Computed values

Formula & Symmetry & Case & Functional & Result \\
\hline
Ni$_{2}$In$_{9}$ & No. 10 & - & r²SCAN & avg. Bader charge (Ni) -0.44 e; avg. Bader charge (In) 0.10 e \\
MgSc$_{2}$Hf & No. 166 & neutral magnesium vacancy (VMg), 36-atom cell, μ$_{i}$ = μ$_{i}$(pure element) & PET-MAD-S 1.6 (machine-learned potential) & E$_{f}$ 1.28 eV \\
CaPb$_{3}$Te$_{2}$Br$_{4}$ & No. 6 & - & r²SCAN+rVV10 & mean atomic volume 34.3 Å³/atom \\
Pd8Ge2Se & C2/m & - & r²SCAN & interband contribution to ε$_{2}$ at 3 eV 12; interband contribution to ε$_{2}$ at 5 eV 6.2 \\